DFT results

- CuPt2Y [I4/mmm], (100) face, 8.2 Å film: DFT-HSE06 work function 3.54 eV
- TaNi3 [Pmmn], (001) surface, no spin: r2SCAN+rVV10 work function 4.94 eV
- CdAu6Y2 [Immm], (100) face: DFT-r2SCAN work function 4.09 eV
- ZrGa2Al [P-3m1], (0001) surface: DFT-r2SCAN work function 4.37 eV
- FeSc6Se2 [P-62m], (10-10) face, 19.0 Å film: HISS work function 3.02 eV
- Ni4Co2Sr3P6 [Immm], (011) face: DFT-r2SCAN work function 3.80 eV
- Rh4Mg4La3 [Immm], (121) face: DFT-r2SCAN work function 3.11 eV
- CuAu2Sc3 [P4/mmm], (110) face, 9.4 Å film: HSE12s work function 3.72 eV
- Ti5Ga3 [P63/mcm], (0001) surface, ending in Ti3Ga3 over 2 Ti: DFT-r2SCAN work function 4.36 eV
- La4GeSe3 [I4/mmm], (100) surface, ending in La4GeSe3 over La4GeSe3: r2SCAN+rVV10 work function 2.62 eV
- MoRu [C2], (100) surface, 3.5 Å film: DFT-PBEsol work function 4.41 eV
- AlCo6Ge [P4/mmm], (001) face: DFT-r2SCAN work function 4.34 eV
- BeRe2 [I4/mcm], (321) face: DFT-r2SCAN work function 4.63 eV
- Zn12Dy [I4/mmm], (100) face, terminated by DyZn4 over Zn: DFT-r2SCAN work function 4.37 eV
- BiRhGeO6 [P-31c], (10-10) surface, ending in half a plane of Bi2O4 over RhGe: DFT-r2SCAN work function 5.30 eV
- Ga2Rh3Sc [Cmmm], (010) face: DFT-r2SCAN work function 4.76 eV